Simulation summary

ramsdellite TiO2 in Pnma
functional: HSE06+BSE
binding energy E_b of the lowest-energy direct exciton: 0.541 eV
lowest optically allowed excitonic transition energy: 3.709 eV
real part of the complex refractive index at 589 nm with excitonic effects: 2.488
measured: TiO2 (anatase, I41/amd): refractive index = 2.52 (powder, pigment); TiO2 (rutile, P42/mnm): exciton binding energy = 4 meV (1.6 K, approximate, 1s exciton peak below main edge, wavelength-modulated optical absorption)

amorphous Hf17.1Al14.3Zr4.3O64.3
functional: r2SCAN+rVV10
remark: a learned potential made the glass; this method failed its lab check; its conductivities tend to be low
κ_AF(100 K): 0.386 W/m·K
κ_AF(150 K): 0.570 W/m·K
κ_AF(200 K): 0.716 W/m·K
κ_AF(250 K): 0.827 W/m·K
κ_AF(400 K): 1.01 W/m·K
κ_AF(500 K): 1.07 W/m·K